Computed values

With r2SCAN, we obtain for K2Li3IrO6 in C2/m a theoretical VBM–CBM gap of 0.08 eV.

With DD-RSH-CAM, we obtain for BeMgCd2Se4 in #111 a theoretical VBM–CBM gap of 2.95 eV.

With HSE06, we obtain for Co2FePb in Fm-3m a theoretical VBM–CBM gap of 0.00 eV.

Calculations on MgCr2SnO6 in R3 with HISS yield a theoretical VBM–CBM gap of 5.58 eV.

With r2SCAN, we obtain for Ag12Sb4S13 in #217 a theoretical VBM–CBM gap of 0.00 eV.

Calculations on ordered InP0.6As0.2Sb0.2 in #160 with PBEsol yield a theoretical VBM–CBM gap of 0.00 eV.

Calculations on CaGa2P2O7 in R32 with GW (G0W0 from r2SCAN) yield a theoretical VBM–CBM gap of 6.24 eV.

With HSE06, we obtain for Mg6ZrO8 in Fm-3m a theoretical VBM–CBM gap of 6.21 eV.